- orthorhombic PbBiCu₄FeS₆ (#26): r2SCAN V_zz(Fe) -2.80 ×10²¹ V/m², iron electric field gradient (EFG) asymmetry parameter 0.05
- tetragonal ordered Ta₀.₂₅Nb₀.₇₅C (#139): PET-OMat-S (machine-learned potential) bulk modulus K 293 GPa
- monoclinic MgPuBr₄ (#10): r²SCAN+rVV10 shifted to the HSE06 gap computed excess of the optical onset over the energy gap 0.17 eV, direct absorption edge (α = 10 μm⁻¹) 1.46 eV, photovoltaic efficiency limit of a 0.5 μm film from direct optical transitions 21.8 %
- tetragonal Ca₂GeB₂O₇ (#113), at 300 K: r2SCAN median MFP of heat-carrying phonons 47 nm, median group speed of heat-conducting phonon modes 4.4 km s⁻¹, thermal-conductivity-weighted median phonon lifetime 11 ps